Measured properties

CuBr (cubic, F-43m, Z = 4) by measurement -> unit-cell volume 183 Å³
NaLuS2 (α-NaFeO2 type, R-3m, hexagonal axes, Z = 3, X-ray diffraction) by measurement -> unit-cell volume 260 Å³